Calculated properties

Calculations on Na₃CrB₂O₆ [P2₁/c, #14] with PBE+U yield a lattice constant a of 5.134 Å, a lattice constant b of 5.966 Å, a lattice constant c of 10.12 Å and a β of the conventional cell of 120.1 °.